derived from HSE06, and from the study of self-trapping (r²SCAN, with the carrier's self-interaction removed), with any spin-orbit correction predicts that Li2Nb4O11 (space group C2/c) has a calculated self-trapped electron level above the VBM (any SOC correction included in the gap) of 3.23 eV.